Simulation summary

Formula	Space group	Case	Method	Result
Cs2Sb2OF10	P2/c	-	r2SCAN	first-order pressure coefficient of the electronic gap 36.8 meV/GPa; calculated change in band gap per unit volumetric strain -0.58 eV; calculated slope of the minimum direct gap vs. ln(V/V0) -0.70 eV; inverse volume compressibility 15.8 GPa
cubic Cs2BaMnBr6	Fm-3m, #225	-	r2SCAN+U+rVV10	me* (DOS) 5.6 mₑ; conduction band effective density of states Nc at 300 K 3.3e+20 cm⁻³; energy offset of the next same-spin conduction band 0.00 eV; hole eff. mass 18 mₑ; density of states effective mass of holes 15 mₑ; effective density of states in the valence band at 300 K 1.4e+21 cm⁻³
monoclinic Cd3AsI3	Pm, #6	-	r2SCAN+rVV10	zz component of the As electric-field-gradient tensor in its principal axis system 2.17 ×10²¹ V/m²; electric field gradient asymmetry η at the arsenic nucleus 0.85; abs(CQ) for As 16.3 MHz; maximum arsenic nuclear quadrupole resonance (NQR) frequency 9.08 MHz
monoclinic Sr3Ga4Al7	C2/m, #12	-	r2SCAN	stiffness coefficient c11 113 GPa; stiffness coefficient c12 27.8 GPa; stiffness coefficient c13 29.4 GPa; stiffness coefficient c22 103 GPa; stiffness coefficient c23 44.9 GPa; stiffness coefficient c33 95.0 GPa
tetragonal La2ScSi2	P4/mbm, #127	-	r2SCAN	volume dependence of the magnetic moment, ∂ln m/∂ln V 5.37; inverse volume compressibility 70.3 GPa
Sr2AgIn3Sn4	P-4m2	-	r2SCAN	N(EF) 0.28 per eV per atom
cubic CaY3Fe	Pm-3m, #221	-	r2SCAN	magnetic moment at the Ca site 0.05 μB; magnetic moment at the Y site 0.16 μB; magnetic moment at the Fe site -1.55 μB
tetragonal MgAg14Sn	P4/mmm, #123	-	r2SCAN	N(EF) 0.23 per eV per atom
monoclinic MgW2O6	C2/m, #12	-	r2SCAN+U	calculated direct gap Eg^dir 1.38 eV
orthorhombic ZrSi2C3	Imm2, #44	+3% uniaxial strain along [010]	PET-OMAD-S (machine-learned potential)	min. optical phonon freq. at Γ (imag. as negative) 178.2 cm^-1
BaSiO3	P212121	Mn on Si's site	the study of a defect (r2SCAN, against HSE06's band edges)	formation energy of the defect with the Fermi level at mid-gap, under growth conditions that favour it 1.50 eV
monoclinic Pt5B2	C2/c, #15	-	r2SCAN	bulk resistivity times mean free path along the axis where the product is largest 13.5 ×10⁻¹⁶ Ω m²
monoclinic Rb3UF7	Cm, #8	-	r2SCAN+U	average on-site force constant of Rb 43 N/m; average on-site force constant of U 409 N/m; average on-site force constant of F 75 N/m
tetragonal La5RuIn	P4/mmm, #123	-	r2SCAN	plasma frequency 3.30 eV; r.m.s. Fermi speed 3.53 ×10⁵ m/s; λ × ρ0 17.9 ×10⁻¹⁶ Ω m²; plasma frequency along the direction where it is lowest 3.17 eV; highest plasma frequency ωp in any direction 3.36 eV; ρ × λ (best axis) 17.6 ×10⁻¹⁶ Ω m²
HfVBr6	P-31m	at 600 K	r2SCAN+U+rVV10	κ-weighted median phonon group velocity for transport along the most conductive direction 2.6 km/s; κ-weighted median phonon lifetime for transport along the most conductive direction 4.7 ps
(11-1) monoclinic C4H8K2N4NiO10 surface	P21/c, #14	outermost layer K (out of KHO), subsurface O (out of CHON), a half layer of C2O2, H2O2, ON, KHO, C, CHN (out of CHON), HO (out of KHO) and HO	r2SCAN+U+rVV10	K surface-atom displacement along the outward normal, referenced to the slab center -0.25 angstrom